Computed values

BaZn2SiSn (I4mm) / LDA / unit-cell volume (10 atoms): 215.3 Å³
IrCuAl2 (P4/mmm, #123) / PBE / unit-cell volume: 54.09 Å³ / number of atoms in the cell: 4
Y5AlSi6O21 (C2, #5) / PBE0 / unit-cell volume (Z = 2): 809.8 Å³
Na (Im-3m, #229) / PBEsol / unit-cell volume: 72.58 Å³ / number of atoms in the cell: 2
Nb4MoSi3C8 (P3m1, #156) / PBEsol / unit-cell volume (16 atoms): 198.4 Å³
Mo2Ag2CoAl3 (P4mm, #99) / HISS (remark: doubtful) / unit-cell volume (8 atoms): 123.9 Å³ / volume per atom: 15.49 Å³
ScZr2MgN (P4/mmm, #123) / PBEsol / unit-cell volume (5 atoms): 89.29 Å³
Pt2CuAl4 (P4/mmm, #123) / r2SCAN / unit-cell volume (Z = 1): 106.1 Å³ / volume per atom: 15.16 Å³
CeRhAs (I41md) / r2SCAN / unit-cell volume: 251.9 Å³ / number of formula units Z: 4 / volume per atom: 20.99 Å³
Sr3Sc2O5Se (P4/mmm, #123) / r2SCAN / unit-cell volume (11 atoms): 182.6 Å³
orthorhombic PbF2 / PBE / unit-cell volume (12 atoms): 202.3 Å³ / volume per atom: 16.86 Å³
gray antimony (Sb) / SCAN / unit-cell volume (hexagonal axes): 180.4 Å³ / number of atoms in the cell: 6
Fe5Pd7 (C2/m, #12) / r2SCAN / unit-cell volume: 336.0 Å³ / number of formula units Z: 2
TaCoGe2Si2 (R3m) / r2SCAN / unit-cell volume (hexagonal axes, 18 atoms): 278.4 Å³ / volume per atom: 15.47 Å³
Li3Pb (Fm-3m) / PBE / unit-cell volume (16 atoms): 309.3 Å³
AuBe (Pm-3m, #221) / r2SCAN / unit-cell volume (Z = 1): 25.56 Å³
ZrNiSi2 (Cmcm, #63) / SevenNet-l3i5 (machine-learned potential) / unit-cell volume (16 atoms): 235.1 Å³
B4Sb3As (P-43m, #215) / PBEsol / unit-cell volume: 134.4 Å³ / number of formula units Z: 1
PdPt3Ga8 (Pm-3m, #221) / PBEsol / unit-cell volume: 206.9 Å³ / number of formula units Z: 1
TaNb5P6 (P-6, #174) / PBEsol / unit-cell volume: 211.1 Å³ / number of atoms in the cell: 12
Na2LiScCl6 (Fm-3m) / r2SCAN / unit-cell volume: 964.0 Å³ / number of atoms in the cell: 40
CsIO3 (R3m) / LDA / unit-cell volume (hexagonal axes): 276.6 Å³ / number of formula units Z: 3 / volume per atom: 18.44 Å³
C2H9N4O4P (Cc, #9) / SevenNet-0+D3(BJ) (machine-learned potential) / unit-cell volume (Z = 4): 712.5 Å³
Ba3Zn3Ga2 (Cmcm) / r2SCAN / unit-cell volume (Z = 4): 931.5 Å³
tetragonal BaPbO3 (I4/mcm) / optPBE-vdW / unit-cell volume: 329.4 Å³ / number of formula units Z: 4
K2Cd2F2Br3Cl (Pm) / HSE06 / unit-cell volume: 292.5 Å³ / number of atoms in the cell: 10 / volume per atom: 29.25 Å³
InAlN2 (Pna2_1, #33) / PBEsol / unit-cell volume: 203.5 Å³ / number of formula units Z: 4
CsYZnSe3 (Cmcm) / r2SCAN / unit-cell volume (Z = 4): 733.0 Å³
Sr15Cu8MgIr8O48 (P1, #1) / r2SCAN+U / unit-cell volume (Z = 1): 984.0 Å³
NbVPt8 (Cmmm, #65) / r2SCAN+D3(BJ) / unit-cell volume: 300.2 Å³ / number of atoms in the cell: 20 / volume per atom: 15.01 Å³
V6CuAg3 (Amm2, #38) / r2SCAN / unit-cell volume (20 atoms): 285.8 Å³
GdH2Cl (R-3m, #166) / r2SCAN+rVV10 / unit-cell volume (hexagonal axes, 24 atoms): 355.9 Å³